{"compound": "rhombohedral ULaPb2S6", "space_group": "R3", "method": "r²SCAN+rVV10", "energy above hull [meV/atom]": 86, "cohesive energy [eV/atom]": 4.88, "density [g/cm³]": 5.85, "formation energy with spin-orbit coupling [eV/atom]": -1.348}
{"compound": "cubic Ra2CmOsO6", "space_group": "Fm-3m", "method": "DFT (r2SCAN)", "energy above hull [meV/atom]": 0.0, "cohesive energy [eV/atom]": 5.79, "density [g/cm³]": 10.42, "net moment [μB per formula unit]": 4, "formation energy with spin-orbit coupling [eV/atom]": -2.597}
{"compound": "orthorhombic BaSiN2", "space_group": "Pnma", "method": "DFT (r2SCAN)", "energy above hull [meV/atom]": 91, "cohesive energy [eV/atom]": 5.35, "density [g/cm³]": 5.45}
{"compound": "monoclinic Np2MnTl2S6", "space_group": "C2/m", "method": "r²SCAN+rVV10", "energy above hull [meV/atom]": 56, "cohesive energy [eV/atom]": 4.61, "density [g/cm³]": 6.35, "formation energy with spin-orbit coupling [eV/atom]": -1.266}